DFT results

[r2SCAN] Gd4Cd2As5 [P-3m1]: cell volume V = 271.4 Å³, number of formula units Z = 1
[r2SCAN] CaRh4Ge2 [P42/mnm]: cell volume V = 227.5 Å³, number of atoms in the cell = 14
[r²SCAN+D4] CaZnAl [Imm2]: cell volume V (Z = 4) = 256.3 Å³, volume per atom = 21.36 Å³
[r2SCAN] Ca4Ga5As [P21/m]: cell volume V (Z = 4) = 908.8 Å³, volume per atom = 22.72 Å³
[PET-OMat-S (machine-learned potential)] RhCu5 [P4/mmm]: cell volume V (Z = 1) = 73.62 Å³, volume per atom = 12.27 Å³
[PBEsol] Sc2IrCoGa4 [Amm2]: cell volume V = 252.5 Å³, number of formula units Z = 2, volume per atom = 15.78 Å³
[r²SCAN+U] Cu2NiF8 [P21/c]: cell volume V = 257.6 Å³, number of formula units Z = 2
[r2SCAN] Rb2MnI6 [Fm-3m]: cell volume V = 1455 Å³, number of formula units Z = 4
[PBEsol] Sn2Si2CGe3 [Cmm2]: cell volume V (16 atoms) = 339.2 Å³, volume per atom = 21.20 Å³
[r2SCAN] Co2Ni2Ru3 [Cm] (remark: doubtful): cell volume V (Z = 2) = 171.6 Å³
[r2SCAN] W5Si2 [I4/mmm]: cell volume V = 2282 Å³, number of formula units Z = 22
[SevenNet-0 (machine-learned potential)] CuGaS2 (copper gallium sulfide) [P3m1]: cell volume V = 77.56 Å³, number of atoms in the cell = 4, volume per atom = 19.39 Å³
[PBE] β-titanium: cell volume V = 34.31 Å³, number of atoms in the cell = 2
[r2SCAN] AgSn(SO4)2 [R-3]: cell volume V (hexagonal axes, Z = 3) = 454.7 Å³
[r2SCAN] GdHf3Ti8O23F [P1]: cell volume V = 421.6 Å³, number of formula units Z = 1
[r2SCAN] Ca6Ta7N14 [P-1]: cell volume V = 334.0 Å³, number of atoms in the cell = 27